First-principles data

cubic TiTaFe₂ (space group Fm3̄m) was studied in r2SCAN, where its states at Fermi level with spin-orbit coupling equals 0.51 per eV per atom and its cohesive energy with spin-orbit coupling equals 5.49 eV/atom.
monoclinic AgInTiTe₃ (space group P2₁/m) was studied in r2SCAN+rVV10, where its mean Bader charge (Ag) equals 0.02 e, its mean Bader charge (In) equals 0.59 e, its mean Bader charge (Ti) equals 1.49 e and its mean Bader charge (Te) equals -0.70 e.